{"formula": "Si3N4", "sg": "Pmn21", "xc": "r2SCAN", "total spin moment [μB per formula unit]": 0.00}
{"formula": "Hf6O12(O2)", "sg": "No. 2", "xc": "r2SCAN+rVV10", "total spin moment [μB per formula unit]": 0.00}